Formula & Space group & Method & Result \\
\hline
FeO(SeO₄) & P4/n & r2SCAN+U & E_form -0.82 eV/atom \\
AlPS2Te2 & C2 & GW (G₀W₀@PBE) & theoretical Eg 1.41 eV \\
ZnGa6SiN8 & P-42m & HSE06@PBE & theoretical minimum direct band gap 3.125 eV \\
LiRuO₃ & R-3 & DFT-r2SCAN & crystallographic density Dx 5.36 g/cc; E_coh per atom 4.74 eV/atom \\